When monoclinic InBrCl2 (space group C2/c, no. 15) is calculated with HSE, the calculated smallest valence-to-conduction band separation at the same k-point is 4.24 eV and the calculated E_g^SOC is 4.17 eV. We ran r²SCAN+rVV10 on monoclinic Pb2US4Br (space group C2/m, no. 12) and found that its effective hole mass along a direction tilted 2° from the normal to the b–c plane is 10 m_0, its effective mass of holes in the b direction is 12 m_0 and its hole mass 2° off the c-axis is 35 m_0. We ran rev-vdW-DF2 on trigonal Mo4TiSe8Te2 (space group P3m1, no. 156) and found that its calculated electronic band gap is 0.00 eV. When rhombohedral ScInS2 (space group R-3m, no. 166) is calculated with MACE-MPA-0+D3(BJ) (machine-learned potential), the G_VRH is 28.52 GPa, the Young's modulus E in the Hill approximation is 71.32 GPa, the C11 is 93.80 GPa, the C12 is 22.06 GPa, the C13 is 23.20 GPa and the C33 is 104.2 GPa.